DFT results

At the r2SCAN+rVV10 level, BaSiAs$_2$ (I-42d, No. 122) shows a G of 27.3 GPa, an E of 69.6 GPa, a Poisson's ratio of 0.27, a ρ of 4.90 g/cc, a B of 47.3 GPa and a Ranganathan–Ostoja-Starzewski anisotropy index of 0.45. At the r2SCAN+rVV10 level, Y$_2$LaCs$_3$S$_6$ (C2/m, No. 12) shows a G of 26.2 GPa, an E of 65.8 GPa, a Poisson's ratio of 0.26, a ρ of 4.21 g/cc, a B of 45.3 GPa and a Ranganathan–Ostoja-Starzewski anisotropy index of 0.63. At the r2SCAN+rVV10 level, AgCuAsP$_3$ (P2$_1$/c, No. 14) shows a G of 27 GPa and an E of 70 GPa. According to r2SCAN, pyrochlore V$_2$Er$_2$O$_7$ has a G of 101 GPa and an E of 262 GPa. According to r2SCAN, Hf$_2$MgN$_3$ (Pnma, No. 62) has a G of 183 GPa and an E of 440 GPa. At the r2SCAN+U level, SnMnNi$_2$O$_6$ (R3, No. 146) shows a G of 103 GPa, an E of 264 GPa, a Poisson's ratio of 0.29, a ρ of 6.29 g/cc, a B of 206 GPa and a Ranganathan–Ostoja-Starzewski anisotropy index of 0.07. At the r2SCAN level, CuNaKP$_2$O$_7$ (P2$_1$/c, No. 14) shows a G of 22.5 GPa, an E of 57.4 GPa, a Poisson's ratio of 0.28, a ρ of 3.02 g/cc, a B of 37.2 GPa and a Ranganathan–Ostoja-Starzewski anisotropy index of 1.2. At the r2SCAN level, CdMgLi$_2$P$_2$ (I-42d, No. 122) shows a G of 43 GPa and an E of 104 GPa. At the r2SCAN level, CrPd2Cu (P4/mmm) shows a G of 59 GPa and an E of 158 GPa. At the r2SCAN level, PtCuF$_6$ (P-1, No. 2) shows a G of 18.2 GPa, an E of 48.2 GPa, a Poisson's ratio of 0.32, a ρ of 6.38 g/cc, a B of 42.3 GPa and a Ranganathan–Ostoja-Starzewski anisotropy index of 1.6. According to r2SCAN, ScCu2Zn9 (I41/amd) has a G of 53 GPa and an E of 136 GPa. At the r2SCAN level, Co$_4$Fe (I4/m, No. 87) shows a G of 110 GPa and an E of 279 GPa. At the r2SCAN level, Zn$_4$CsP$_3$ (P4/mmm, No. 123) shows a G of 28 GPa and an E of 70 GPa. According to r2SCAN, marcasite-type RuAs$_2$ has a G of 119 GPa and an E of 288 GPa. According to r2SCAN+rVV10, BaP (Pbca) has a G of 15.1 GPa, an E of 40.1 GPa, a Poisson's ratio of 0.33, a ρ of 4.32 g/cc, a B of 38.6 GPa and a Ranganathan–Ostoja-Starzewski anisotropy index of 0.86. At the r2SCAN level, TiO$_2$ (C2/m, No. 12) shows a G of 68.5 GPa, an E of 181 GPa, a Poisson's ratio of 0.32, a ρ of 4.03 g/cc, a B of 158 GPa and a Ranganathan–Ostoja-Starzewski anisotropy index of 3.0. When TiO2 (phase not stated) is measured, the shear modulus is 113 GPa (polycrystal, 298 K), the Poisson's ratio is 0.28 (polycrystal, 298 K), the density is 4.24 g/cm³ (given as specific gravity) and the bulk modulus is 214 GPa (adiabatic). When TiO2 (rutile, P42/mnm) is measured, the Young's modulus is 290 GPa. According to r2SCAN, Ru$_3$Ta (Imm2, No. 44) has a G of 141 GPa, an E of 366 GPa, a Poisson's ratio of 0.29, a ρ of 13.8 g/cc, a B of 296 GPa and a Ranganathan–Ostoja-Starzewski anisotropy index of 0.09. At the r2SCAN+U level, Mo$_2$CrLiO$_8$ (P-1, No. 2) shows a G of 32.1 GPa, an E of 82.0 GPa, a Poisson's ratio of 0.28, a ρ of 4.03 g/cc, a B of 47.6 GPa and a Ranganathan–Ostoja-Starzewski anisotropy index of 2.5. At the r2SCAN level, Zr$_5$Te$_4$ (I4/m, No. 87) shows a G of 35 GPa and an E of 90 GPa. According to r2SCAN, Ag$_4$Mg$_6$Y (P-6m2, No. 187) has a G of 17.7 GPa, an E of 48.2 GPa, a Poisson's ratio of 0.36, a ρ of 4.82 g/cc, a B of 59.0 GPa and a Ranganathan–Ostoja-Starzewski anisotropy index of 1.1. At the r2SCAN+rVV10 level, Ag4Sn3Se8 (R-3m) shows a G of 13 GPa and an E of 36 GPa. At the r2SCAN level, NbNaS$_6$ (Cc, No. 9) shows a G of 11.8 GPa, an E of 30.4 GPa, a Poisson's ratio of 0.28, a ρ of 2.95 g/cc, a B of 22.1 GPa and a Ranganathan–Ostoja-Starzewski anisotropy index of 1.4. At the r2SCAN level, α-AlLi$_5$O$_4$ shows a G of 59.4 GPa, an E of 146 GPa, a Poisson's ratio of 0.23, a ρ of 2.29 g/cc, a B of 88.7 GPa and a Ranganathan–Ostoja-Starzewski anisotropy index of 0.11. In the lab, AlLi5O4 (phase not stated) shows a density of 2.22 g/cm³. At the r2SCAN level, La3Cu4Si4 (Immm) shows a G of 59.3 GPa, an E of 148 GPa, a Poisson's ratio of 0.25, a ρ of 6.09 g/cc, a B of 96.8 GPa and a Ranganathan–Ostoja-Starzewski anisotropy index of 0.06.